compound; space group; case; theory; remark; result
LiRbSeO₄; P6₃, #173; -; r2SCAN meta-GGA; -; "shear elastic modulus 16.5 GPa; elastic modulus 42.7 GPa; ν 0.29; mass density 3.38 g/cm³; B 33.7 GPa; universal elastic anisotropy index 0.64"
In₃PSb₂; Imm2, #44; -; PBE0-1/3+SOC; -; calculated direct gap E_g,dir 1.288 eV
K3ErSb2O6; P-3m1; -; r2SCAN meta-GGA; -; energy separation ΔE to the next valence band 0.57 eV
InV₈Nb₃; P3m1, #156; -; r2SCAN meta-GGA; -; "PDOS(E_F) of niobium 4d orbitals per eV per atom of Nb 0.76; PDOS(E_F) of vanadium 3d orbitals per eV per atom of V 1.00; PDOS(E_F) of indium 5s orbitals per eV per atom of In 0.012; PDOS(E_F) of indium 5p orbitals per eV per atom of In 0.18"
Ba2AuSn3; Fmmm; -; r2SCAN meta-GGA; -; electronic density of states at the Fermi level N(E_F) 0.22 per eV per atom
monoclinic Y₂O₃; -; uniaxial strain ε = +1.5% along [100]; DFT (PBEsol); -; minimum optical phonon frequency ω_min at the Γ point (imaginary modes negative) 91.05 1/cm
Zn2CrF6; P21/c; -; r2SCAN+U; -; "magnitude of the Cr quadrupole coupling constant 25.3 MHz; highest pure quadrupole resonance frequency of chromium 13.1 MHz"
VCu₃Te₂S₂; Cmm2, #35; temperature: 600 K; r2SCAN meta-GGA; -; "intragrain lattice thermal conductivity along a for a grain size of 100 nm 2.4 W/(m·K); lattice thermal conductivity along the b axis within a single 100 nm grain 2.1 W/(m·K); single-grain lattice thermal conductivity κ_l (c axis, 100 nm grain) 1.9 W/(m·K)"
laurite (RuS₂); -; -; r2SCAN meta-GGA; -; "Fröhlich α (electrons) 0.124; electron polaron binding energy 6.1 meV; electron effective mass including polaronic renormalisation 0.38 mₑ; hole Fröhlich coupling constant 0.258; E_b (hole polaron) 13 meV; polaron-renormalised hole mass 1.6 mₑ"
CoVGe; F4̄3m, #216; temperature: 300 K; r2SCAN meta-GGA; -; "frequency at 50% cumulative lattice thermal conductivity 110 1/cm; frequency at 90% cumulative lattice thermal conductivity 243 1/cm"
SrRh2Ge2; I4/mmm; electrons; r2SCAN+SOC; The undoped crystal's own electrons and holes change the coefficient by 10 μV/K or more up to 10²¹ per cm³ at 300 K, up to 10²¹ at 600 K and up to 10²¹ at 900 K, and the second set's often at heavier doping and lower temperature too. Those values hang on the overlap, and on giving electrons and holes the same relaxation time; "highest power factor normalised by the relaxation time at 300 K 0.056 ×10¹⁰ W/(m K² s); highest power factor normalised by the relaxation time at 600 K 0.12 ×10¹⁰ W/(m K² s); highest power factor normalised by the relaxation time at 900 K 0.095 ×10¹⁰ W/(m K² s)"
SnZrTiS₂Se₄; Cm, #8; -; BEEF-vdW; -; calculated VBM–CBM gap 0.30 eV